K₃Ba₂WO₆ (space group P-1, No. 2) was studied in r2SCAN+U, where its total magnetic moment equals 1.00 μB per formula unit.

Mn₂Ga₅ (space group P4/mbm, No. 127) was studied in HSE06, where its total magnetic moment equals 6.75 μB per formula unit.

Within r2SCAN, LaFe9Al2 (space group P4/mbm) is found to have a total magnetic moment of 0.00 μB per formula unit.

HgZn(SeCN)₄ (space group I-4, No. 82) was studied in r2SCAN, where its total magnetic moment equals 0.00 μB per formula unit.

V₆Ni₇Ga₁₆ (space group Fm-3m, No. 225) was studied in PBE (remark: another spin order may be lower), where its total magnetic moment equals 7.45 μB per formula unit.

Within r2SCAN, Ni₃RhGa₃Ge (space group R3, No. 146) is found to have a total magnetic moment of 0.00 μB per formula unit.

VOF₃ (space group P-42₁m, No. 113) was studied in r2SCAN+U+rVV10, where its total magnetic moment equals 0.00 μB per formula unit.

Within r2SCAN, TaVN (space group P4/nmm, No. 129) is found to have a total magnetic moment of 0.00 μB per formula unit.

Within r2SCAN, CrNiSe2 (space group P-3m1) is found to have a total magnetic moment of 2.0 μB per formula unit.

Within PBEsol+SOC, NiPt2Co (space group P4/mmm) is found to have a total magnetic moment of 3.37 μB per formula unit.

Within r2SCAN, CaRe₂O₈ (space group P-3m1, No. 164) is found to have a total magnetic moment of 0.00 μB per formula unit.

Within PBE, Co₃Fe (space group C2/m, No. 12) is found to have a total magnetic moment of 7.44 μB per formula unit.